Computed values

| Compound | Symmetry | Case | Functional | Remark | Result |
|---|---|---|---|---|---|
| hexagonal Re(0001) grown on tetragonal RuIn₃(101) | - | - | r²SCAN+rVV10 | this method failed a lab check: work of separation | work of separation 2.92 J/m² |
| Y₃AgIn₅ | P6̄2m | - | DFT (r2SCAN) | - | field gradient Vzz (Y) -3.99 ×10²¹ V/m²; field gradient's asymmetry (Y) 0.27; field gradient Vzz (Ag) -2.37 ×10²¹ V/m²; field gradient's asymmetry (Ag) 0.00 |
| Zr2MoPd | P4/mmm | - | DFT (r2SCAN) | - | resistivity times mean free path along worst axis 17.2 ×10⁻¹⁶ Ω m² |
| InGaO2 | R-3m | (10-10) surface, 4.3 Å film | DFT (r2SCAN) | - | surface energy 1.10 J/m² |
| Sc6Rh5Sn | Immm | - | DFT (r2SCAN) | - | wavelength (dip in reflectance) 490 nm; reflectance (dip in reflectance) 30 % |
| B3 AlSb(111)B/rhombohedral ZnGeO₃(0001) heterostructure | - | - | r²SCAN+rVV10 with HSE06 band edges | - | valence offset (film less substrate) 3.74 eV; conduction offset (film less substrate) 0.829 eV |
| Sc5Sn | Cmmm | - | DFT (r2SCAN) | - | electrons per atom (filled shells, Sc 3d) 1.9; band centre from the Fermi level (filled shells, Sc 3d) -1.06 eV; electrons per atom (filled shells, Sn 5s) 1.4; band centre from the Fermi level (filled shells, Sn 5s) -7.89 eV; electrons per atom (filled shells, Sn 5p) 3.5; band centre from the Fermi level (filled shells, Sn 5p) -2.59 eV |
| CuTaF₆ | I4/m | - | DFT (r2SCAN) | has imaginary modes; without LO-TO splitting | highest zone-center phonon frequency 659 cm⁻¹ |
| Ca5Pd6Sn | Immm | - | DFT (r2SCAN) | - | interband ε2 (3 eV) 5.9; interband ε2 (5 eV) 4.8 |
| Rb₃Zn₂F₉ | R3̄c | - | DFT (r2SCAN) | - | states at the Fermi level 0.70 per eV per atom |
| Ag₉ZnAl₂ | P4/mmm | - | DFT (r2SCAN) | - | permittivity at 633 nm (ε1) -15; permittivity at 633 nm (ε2) 11 |
| V3Rh2 | I4/mmm | - | DFT (r2SCAN) | - | nearest neighbours (V–Rh) 2.51 Å; nearest neighbours (V–V) 2.56 Å |
| CaY₂S₄ | Pnma | native yttrium interstitial | hybrid DFT (HSE06) | further charges may be stable | transition level above valence band (+2/+1) 2.22 eV; transition level below conduction band (+2/+1) 0.25 eV |
| Rh3Zn5 | I4/mmm | - | DFT (r2SCAN) | - | states at the Fermi level per eV per atom of its element (Rh 4d) 0.31; states at the Fermi level per eV per atom of its element (Zn 3d) 0.010 |
| RbLi₂VS₄ | Ama2 | - | r²SCAN+rVV10 | - | mean electron effective mass 3.00 electron masses |
| Nb₅C₄N | C2/m | - | DFT (r2SCAN) | - | net magnetic moment 0.00 μB per atom |
| Fe3PtNi4 | Pmmm | - | PET-OMat-S (machine-learned potential) | - | volume 11.9 Å³ per atom |
| NaMo₆Cl₁₃(001) surface | P1̄ | Cl termination above Cl and Cl and, on the other side, Na termination above Cl | r²SCAN+U+rVV10 | - | mean surface energy 0.27 J/m²; empty surface states below conduction bottom 0.25 eV; mean tensile surface stress averaged over directions 0.0 N/m |
| Sr2Ge3Al | P-6m2 | - | DFT (r2SCAN) | - | density 4.566 g/cm³; mean distance to the nearest neighbour 2.796 Å; lattice constant a 4.360 Å; lattice constant c 9.282 Å; mean distance from the Ge site to its 3 nearest neighbours 2.517 Å |
| brownmillerite Ca₂MnGaO₅ | Pnma | at 600 K | r²SCAN+U | - | cubic forces at classical thermal displacements percent of harmonic 26; four phonon percent of heat carrying phonons scattering 11; tunnelling percent of conductivity 40 |
| Fe₃Ni₃Pt₂ | Pmmm | - | DFT (r2SCAN) | - | electrons per atom (filled shells, Fe 3d) 6.6; band centre from the Fermi level (filled shells, Fe 3d) -3.43 eV; electrons per atom (filled shells, Ni 3d) 8.8; band centre from the Fermi level (filled shells, Ni 3d) -2.24 eV; electrons per atom (filled shells, Pt 5d) 9.1; band centre from the Fermi level (filled shells, Pt 5d) -4.10 eV |
| Ti4Mn4Al | R-3 | - | DFT (PBEsol) | - | largest atomic moment 1.07 μB; magnetisation 0.28 T; size of the spin polarisation at Fermi level 45 %; lead of parallel spins over the best other order 17 meV per magnetic atom |
| Ba₆OSe₃S₂ | C2/m | p-type carriers | r²SCAN+SOC | - | highest power factor over relaxation time (with a coefficient of at least 100 microvolt per K, 300 K) 12 ×10¹⁰ W/(m K² s) |
| Hf2Co2Ga | Immm | - | DFT (r2SCAN) | - | magnetisation 0.23 T; spin polarisation at Fermi level 26 % |